Rh2CrGa [Fm-3m]
functional: DFT (r2SCAN)
intensity reflection coefficient at 450 nm: 52 %
intensity reflection coefficient at 550 nm: 55 %
intensity reflection coefficient at 633 nm: 61 %
intensity reflection coefficient at 650 nm: 62 %